First-principles data

| Compound | Space group | Functional | Result |
|---|---|---|---|
| Cd4Pd6SnPb | C2/m | HSE06 | unit cell volume (24 atoms) 423.5 Å³; volume per atom 17.64 Å³ |
| Y2GaSi2 | P4/mbm | r2SCAN | unit-cell volume 205.5 Å³; number of atoms in the cell 10; volume per atom 20.55 Å³ |
| CdSn2ZnO4 | Pm, no. 6 | HSE06 | volume of the conventional unit cell 125.5 Å³; number of atoms in the cell 8; volume per atom 15.69 Å³ |
| InAlPAs | Cc | PET-OMat-S (machine-learned potential) | unit cell volume (16 atoms) 396.2 Å³ |
| Y6C3Se2S | C2/m, no. 12 | rev-vdW-DF2 | conventional cell volume (24 atoms) 468.3 Å³ |
| OsAsSe | P2_1/c, no. 14 | r2SCAN | unit-cell volume (12 atoms) 214.0 Å³ |
| Cs3RbNa2As2 | P3m1, no. 156 | HSE06 | unit cell volume 325.4 Å³; number of formula units Z 1; volume per atom 40.68 Å³ |
| SrCaCd4Sb4 | C2/m, no. 12 | AM05 | unit cell volume (20 atoms) 572.5 Å³ |
| HfTi2C2 | Immm, no. 71 | r2SCAN | cell volume V (10 atoms) 131.7 Å³ |
| GaAl3As2PSb | Pm, no. 6 | LAK | unit cell volume (8 atoms) 196.9 Å³ |
| Fe2Co2Pt5Au3 | Cm, no. 8 | PBEsol | cell volume 344.9 Å³; number of formula units Z 2 |
| C8H4Cu3IN8 | C2/m, no. 12 | r2SCAN+rVV10 | cell volume 1093 Å³; number of atoms in the cell 96 |